{"formula": "CaPtSn", "sg": "Pnma", "xc": "r2SCAN meta-GGA", "mean atomic volume [Å^3/atom]": 22.4}
{"formula": "K4Pu3ZrS8", "sg": "R-3m", "xc": "r2SCAN+rVV10", "mean atomic volume [Å^3/atom]": 25.7}